Calculated properties

Ir2Ca2Si [C2/c], neutral silicon vacancy (V_Si), Si-rich conditions | r2SCAN | unrelaxed E_form: 4.75 eV | total moment difference (final − initial): 0.0 μ_B
RuWNbTi [Pmmm] | PBEsol | V/N: 15.4 Å^3/atom
SnCa2S3 [P-3m1] | PBEsol | min. optical phonon freq. at Γ (imag. as negative): 64.00 cm^-1 | average high-frequency dielectric constant: 7.317 | isotropically averaged refractive index n(λ → ∞): 2.705
Ba6P3Br2Cl [P-3m1] | r2SCAN+rVV10 | splitting of the top two valence bands: 0.00 eV